First-principles data

MnRb₂Cl₅Br in I4mm was studied in r2SCAN+rVV10 (remark: other calculations of this phase find no net moment), where its total spin moment equals 3.00 μB/formula unit.
Within r2SCAN+rVV10, InZn₂Ca₆ in Immm (remark: the magnetic order is undecided) is found to have a magnetic moment per formula unit of 0.06 μB.
HgPd₃ in Cmmm was studied in DFT (r2SCAN), where its total spin moment equals 0.00 μB per formula unit.
Within DFT (r2SCAN), zinc ultraphosphate in P1̄ is found to have a total spin moment of 0.00 μB/formula unit.
Within DFT (r2SCAN), Ni₈Co in I4/mmm is found to have a net moment per formula unit of 7.87 μB.
Within DFT (r2SCAN), CoLuC in P4/nmm is found to have a net magnetic moment of 2.23 μB per formula unit.
Within LAK, manganese(II) bromide in P3̄m1 (remark: not the ground state) is found to have a magnetic moment of 5.00 μB per formula unit.
Within DFT (r2SCAN), Ba3As2O6 in R-3m is found to have a net magnetic moment of 0.00 μB per formula unit.